First-principles data

compound, symmetry, method, result
RuRh4, No. 12, HSE06, volume of the unit cell 134.3 Å³; number of atoms in the cell 10
Mg2GeSiO6, No. 146, PBEsol, volume of the conventional unit cell (hexagonal axes) 278.9 Å³; number of formula units Z 3
LaZnInGa2, No. 44, PBEsol+D3, conventional cell volume (Z = 2) 203.1 Å³
Zr2CN, R-3m, r²SCAN, "unit-cell volume (hexagonal axes, 12 atoms) 151.0 Å³"